Task: estimate the r²SCAN+rVV10 result for monoclinic C<sub>14</sub>H<sub>8</sub>N<sub>2</sub>O<sub>2</sub> (space group P2<sub>1</sub>/c).
Answer: electric field gradient V<sub>zz</sub> at O 14.0 ×10²¹ V/m², asymmetry parameter η of the O EFG tensor 0.28, O quadrupolar coupling magnitude 8.66 MHz, max. NQR freq. (O) 2.56 MHz, electric field gradient V<sub>zz</sub> at N -7.93 ×10²¹ V/m² and asymmetry parameter η of the N EFG tensor 0.01

Task: estimate the r²SCAN result for orthorhombic HoNiSn (space group Pnma) (remark: 4f levels left out).
Answer: calculated E<sub>g</sub> (with SOC) 0.00 eV